Computed values

Task: estimate the DFT-r2SCAN result for CaGe4O9 (No. 5).
Answer: total magnetic moment 0.00 μB per formula unit

Task: estimate the DFT-r2SCAN result for SrSc2IrO6 (No. 4).
Answer: total magnetic moment 0.00 μB per formula unit

Q: What does DFT-r2SCAN give for Re7CN2 (P-3m1)?
A: The total magnetic moment is 0.00 μB per formula unit.

Task: estimate the r2SCAN+rVV10 result for Ni3AgAs3 (No. 6).
Answer: total magnetic moment 0.00 μB per formula unit

Task: estimate the DFT-r2SCAN result for TiAgIn2 (No. 123).
Answer: total magnetic moment 0.00 μB per formula unit

Task: estimate the r2SCAN+rVV10 result for Bi7RuO8(NO3)8 (No. 8).
Answer: total magnetic moment 0.00 μB per formula unit

Task: estimate the WC result for Co2PtAl (Pmmm) (remark: another spin order may be lower).
Answer: total magnetic moment 2.37 μB per formula unit

Task: estimate the DFT-r2SCAN result for Y2AuGe (Amm2).
Answer: total magnetic moment 0.00 μB per formula unit

Task: estimate the DFT-r2SCAN result for InVO4 (No. 60).
Answer: total magnetic moment 0.00 μB per formula unit

Q: What does r2SCAN+U give for YCrNpO6 (No. 163)?
A: The total magnetic moment is 4.00 μB per formula unit.

Task: estimate the DFT-r2SCAN result for LiBe4N3 (No. 4).
Answer: total magnetic moment 0.00 μB per formula unit

Q: What does r2SCAN+rVV10 give for BaSrMnTe3 (No. 63)?
A: The total magnetic moment is 0.00 μB per formula unit.

Task: estimate the r2SCAN+rVV10 result for TlBiSb2O8 (C2).
Answer: total magnetic moment 0.00 μB per formula unit

Task: estimate the AM05 result for Co3Ni4Cu3 (No. 156) (remark: another spin order may be lower).
Answer: total magnetic moment 6.87 μB per formula unit

Task: estimate the DFT-PBEsol result for DyRh3B (Pm-3m) (remark: 4f moments left out).
Answer: total magnetic moment 0.00 μB per formula unit

Task: estimate the DFT (LDA) result for Co2FeSi (No. 225).
Answer: total magnetic moment 4.69 μB per formula unit

Task: estimate the r2SCAN+U result for BaFe2(P2O7)F2 (No. 59).
Answer: total magnetic moment 0.00 μB per formula unit

Task: estimate the DFT-r2SCAN result for Ba4B2ON4 (No. 12).
Answer: total magnetic moment 0.00 μB per formula unit

Task: estimate the r2SCANh result for Ag2In2TeSe3 (No. 5).
Answer: total magnetic moment 0.00 μB per formula unit

Task: estimate the DFT-r2SCAN result for DyYO2S (No. 156) (remark: 4f moments left out).
Answer: total magnetic moment 0.00 μB per formula unit

Task: estimate the r2SCAN+U result for double perovskite Sr2NiUO6 (remark: the magnetic order is undecided).
Answer: total magnetic moment 0.00 μB per formula unit

Q: What does r2SCAN+rVV10 give for Cs4CeAc3S8 (No. 166)?
A: The total magnetic moment is 1.00 μB per formula unit.

Task: estimate the optB86b-vdW result for Al2SbAs (No. 160).
Answer: total magnetic moment 0.00 μB per formula unit

Q: What does DFT-r2SCAN give for Mn4Ni15Sb (No. 123) (remark: the magnetic order is undecided)?
A: The total magnetic moment is 23.03 μB per formula unit.

Task: estimate the DFT-r2SCAN result for Ba2PBr (R-3m).
Answer: total magnetic moment 0.00 μB per formula unit

Q: What does vdW-DF2 give for Sc3Mn2PdGe3 (No. 38) (remark: not the ground state)?
A: The total magnetic moment is 3.6 μB per formula unit.

Q: What does DFT-r2SCAN give for SrB2O4 (No. 60)?
A: The total magnetic moment is 0.00 μB per formula unit.

Task: estimate the DFT-PBEsol result for Sr2NiO3Br (P4/nmm) (remark: another spin order may be lower).
Answer: total magnetic moment 0.91 μB per formula unit

Task: estimate the DFT-r2SCAN result for Ir3Zn2Si (No. 65).
Answer: total magnetic moment 0.00 μB per formula unit

Task: estimate the WC result for Hf3Co3Ni3In2Ga (No. 44) (remark: another spin order may be lower).
Answer: total magnetic moment 0.62 μB per formula unit

Q: What does vdW-DF-cx give for L12 Zr3Al?
A: The total magnetic moment is 0.00 μB per formula unit.

Task: estimate the DFT-r2SCAN result for Na3MgVO5 (No. 12).
Answer: total magnetic moment 0.00 μB per formula unit